DFT results

Ti4AlSiC2 (P-6m2) | r2SCAN, for the best-conducting or the mean polarisation | first plasmon energy Ep (best-conducting or mean polarisation) 17.09 eV
TaWSi4 (Cmmm) | r2SCAN, for the best-conducting or the mean polarisation | first plasmon energy Ep (best-conducting or mean polarisation) 21.58 eV
Mg2Al (P-62m), wavelength: 532, thickness: 10 | PBE, for the best-conducting or the mean polarisation | first plasmon energy Ep (best-conducting or mean polarisation) 12.16 eV
Zr2NbCN2 (P3m1), wavelength: 800, thickness: 10 | PBEsol, for the best-conducting or the mean polarisation | first plasmon energy Ep (best-conducting or mean polarisation) 2.66 eV
YPd2Ga3 (P6/mmm) | r2SCAN, for the best-conducting or the mean polarisation | first plasmon energy Ep (best-conducting or mean polarisation) 14.17 eV
Mg3Ga (I4/mmm) | r2SCAN, for the best-conducting or the mean polarisation | first plasmon energy Ep (best-conducting or mean polarisation) 12.36 eV
CaCu3Zn2 (P6/mmm) | r2SCAN, for the best-conducting or the mean polarisation (remark: above a zero of ε1 at 8.22 eV that is too damped to count) | first plasmon energy Ep (best-conducting or mean polarisation) 11.70 eV
Nb3GeC (Cmcm) | r2SCAN, for the best-conducting or the mean polarisation (remark: above a zero of ε1 at 0.79 eV that is too damped to count) | first plasmon energy Ep (best-conducting or mean polarisation) 20.58 eV